First-principles data

sinoite (disilicon dinitride oxide), C–P complex (C<sub>N</sub>–P<sub>Si</sub>) by r2SCAN → relative energy of the most stable configuration found at 3.21 Å separation (q = 0, closest pair set to zero) 1.01 eV, relative energy of the most stable configuration found at 3.23 Å separation (q = 0, closest pair set to zero) 1.04 eV, relative energy of the most stable configuration found at 3.47 Å separation (q = 0, closest pair set to zero) 1.02 eV, relative energy of the most stable configuration found at 3.89 Å separation (q = 0, closest pair set to zero) 1.06 eV, relative energy of the most stable configuration found at 3.9 Å separation (q = 0, closest pair set to zero) 1.06 eV
PtNa<sub>2</sub>H<sub>6</sub> [Fm-3m] by r2SCAN → wavenumber of the most intense infrared band 1813 1/cm, intensity of the strongest infrared line 4806 km/mol, total infrared intensity 5357 km/mol, maximum polar-mode LO frequency ω<sub>LO</sub> 1886 1/cm
MoCsO<sub>2</sub>F<sub>3</sub> [Imma] by r2SCAN shifted to the HSE06 gap → direct optical absorption onset E<sub>onset</sub> at 1 μm⁻¹ 5.50 eV, calculated absorption edge offset above E<sub>g</sub> 0.35 eV, direct optical absorption onset E<sub>onset</sub> at 10 μm⁻¹ 5.55 eV, linear absorption coefficient (direct transitions, 589 nm) 0.00 per μm, η<sub>max</sub> of an ideal 0.5 μm thick solar cell (direct transitions only) 0.0 %
MoW<sub>2</sub>Ta<sub>3</sub>, (100)-oriented slab, approximately 8 Å thick, indexed in the unit cell of the ordered structure by HSE06 → E<sub>vac</sub> − E<sub>F</sub> 3.85 eV
SnSrOTe [Pnma] by r2SCAN+rVV10 → calculated E<sub>g</sub> (direct) 1.44 eV, calculated band gap in the presence of spin-orbit coupling 1.24 eV
strontium metatantalate (010) surface [Pnma] by r2SCAN → E<sub>surf</sub> 1.06 J/m^2
YbSiF7 [P21] by r2SCAN → fully spin-polarised energy range at the top of the valence band 0.90 eV, opposite-spin CBM relative to the overall CBM 6.46 eV
Te2O5 [P21], N on O's site, site 2a at 0.03 0.65 0.1, in equilibrium with the phases into which the crystal would decompose by r2SCAN with HSE06 band edges → defect formation energy with E<sub>F</sub> halfway between the VBM and CBM 4.70 eV
barium calcium tungstate [I4/m], H interstitial defect, growth conditions giving the lowest defect formation energy by r2SCAN with HSE06 band edges (remark: further charges may be stable) → defect formation energy with E<sub>F</sub> halfway between the VBM and CBM 0.38 eV
Ni<sub>2</sub>Sr<sub>3</sub>LiN<sub>3</sub> [Cccm] by r2SCAN → calculated density 4.61 g/cm^3, signed distance to the hull of all other phases (positive above) 13 meV per atom, cohesive energy E<sub>c</sub> 4.03 eV per atom
BiTe<sub>2</sub> [C2/m] by r2SCAN+rVV10 → hull distance 47 meV per atom, cohesive energy E<sub>c</sub> 2.69 eV per atom, calculated density 7.32 g/cm^3, formation enthalpy with spin-orbit coupling -0.114 eV per atom
Pd<sub>3</sub>NiO<sub>6</sub> [Cmmm] by r2SCAN+U → Ni 3d electron count per atom (filled states) 8.2, centre of gravity of the occupied Ni 3d states with respect to the top of the valence band -3.77 eV, Pd 4d electron count per atom (filled states) 8.1, centre of gravity of the occupied Pd 4d states with respect to the top of the valence band -3.84 eV, O 2p electron count per atom (filled states) 4.9, centre of gravity of the occupied O 2p states with respect to the top of the valence band -4.30 eV
AuRuTi<sub>4</sub> [P4/mmm], under uniaxial strain of +3.6% in the [001] direction by SCAN → cell volume per atom 16.1 Å³ per atom
ZnPdIrCa<sub>2</sub> [Imm2] by r2SCAN → superconducting T<sub>c</sub> for a Coulomb pseudopotential of 0.10 0.00 K, superconducting T<sub>c</sub> for a Coulomb pseudopotential of 0.16 0.00 K
Zn<sub>11</sub>CoZr [C2/m] by r2SCAN → cell volume per atom 14.2 Å³ per atom
ThTe<sub>2</sub>I<sub>2</sub> [C2/m], 300 K by r2SCAN+rVV10 → cutoff frequency for 50% of the phonon heat transport 20 1/cm, cutoff frequency for 90% of the phonon heat transport 54 1/cm
RbPHS<sub>3</sub> [C2/m] by r2SCAN → centre of gravity of the occupied S 3p states with respect to the top of the valence band -2.25 eV
BaIn(BF4)F2 [P1] by r2SCAN (remark: signs depend on the cell's orientation) → r33 (ionic) -2.99 pm/V, r21 (ionic) -1.84 pm/V, r31 (ionic) 1.07 pm/V, r32 (ionic) -1.24 pm/V, r22 (ionic) 1.33 pm/V, r12 (ionic) 1.13 pm/V
Hf2Te5 [P21/m] by PET-MAD, harmonic, on a structure that the potential relaxed and DFT didn't → wavenumber of the lowest-lying q = 0 optical phonon computed with an ML potential (negative for an unstable mode) 29 1/cm, ω<sub>max</sub>(Γ) (MLIP, no LO-TO splitting) 210 1/cm, lowest cell-doubling zone-boundary phonon frequency (MLIP, imaginary modes shown as negative) 13 1/cm, imaginary soft-mode frequency from an ML potential (most negative value, 0 if none) 0 1/cm, phonon ω<sub>max</sub> (MLIP) 210 1/cm, average vibrational frequency calculated with a machine-learned force field 102 1/cm
GaAuLa<sub>2</sub> [P4/mmm] by r2SCAN → main component V<sub>zz</sub> of the EFG tensor at La -2.21 ×10²¹ V/m², (V<sub>xx</sub> − V<sub>yy</sub>)/V<sub>zz</sub> at the La site 0.00, La quadrupolar coupling constant C<sub>Q</sub> (absolute value) 11.0 MHz, highest La NQR frequency 2.36 MHz, main component V<sub>zz</sub> of the EFG tensor at Ga -4.65 ×10²¹ V/m², (V<sub>xx</sub> − V<sub>yy</sub>)/V<sub>zz</sub> at the Ga site 0.00
CuLaBaSe<sub>2</sub>S [Cmcm] by HSE06 → calculated electronic band gap 1.97 eV
Ni<sub>2</sub>MgO<sub>3</sub> [Immm] by r2SCAN+U (remark: without LO-TO splitting) → highest phonon wavenumber at q = 0 (without LO–TO splitting) 509 1/cm
C<sub>28</sub>F<sub>14</sub>S<sub>2</sub> [P-1] by rVV10 (remark: without LO-TO splitting) → highest phonon wavenumber at q = 0 (without LO–TO splitting) 1622 1/cm
K2CoCl4 [P21/c], (010) surface, ending in Cl over KCl by r2SCAN+U+rVV10 → E<sub>surf</sub> 0.31 J/m^2
Au<sub>5</sub>Pd<sub>4</sub>Y [C2/m] by r2SCAN → minimum Pd–Au interatomic distance 2.69 Å, minimum Y–Au interatomic distance 2.85 Å
TcSbO<sub>2</sub>F<sub>8</sub> (10-1) surface [P2<sub>1</sub>/c], O (out of OF<sub>2</sub>) termination above O, F (out of OF<sub>2</sub>), Tc (out of TcF), 2 F, F, 2 F, F (out of TcF), OF (out of OF<sub>2</sub>), Sb, O, Sb, 2 F (out of OF<sub>2</sub>) and TcF by r2SCAN+rVV10 → empty surface state depth below E<sub>C</sub> 0.67 eV, tensile surface stress τ averaged over in-plane directions 0.0 N/m
VSe [Pnma] by PBEsol+DMFT → maximum long-time d-shell magnetic moment in the paramagnetic phase 0.301 μB, largest instantaneous d-shell magnetic moment 1.894 μB, effective mass enhancement 1.416
VK<sub>2</sub>CsBr<sub>8</sub> [P2/m] by r2SCAN+rVV10 → spin polarisation P(E<sub>F</sub>) 76 %
ordered GeSe<sub>0.875</sub>S<sub>0.125</sub> [P-1], As dopant on a Ge site, 2i, frac. coords. 0.35 0.46 0.12, growth conditions minimizing the defect's E<sub>form</sub> by r2SCAN+rVV10 with HSE06 band edges → defect formation energy with E<sub>F</sub> halfway between the VBM and CBM 1.01 eV
NaCdBr3 [R-3] by r2SCAN+rVV10 → calculated electronic band gap 3.60 eV
LN-type zinc metastannate, Zn on the Sn site by r2SCAN with HSE06 band edges (remark: further charges may be stable) → (-/2-) CTL above the VBM 1.60 eV, (-/2-) CTL below the CBM 1.54 eV
BaHfB<sub>2</sub>O<sub>6</sub> [R-3c] by r2SCAN shifted to the HSE06 gap → long-wavelength limit of the optical refractive index n<sub>∞</sub> 1.76, electronic part of the relative permittivity (ε<sub>el</sub>) 3.08, n(589 nm) 1.77, long-wavelength birefringence 0.073, refractive-index anisotropy at 589 nm 0.077, Abbe number (ν<sub>d</sub>) 58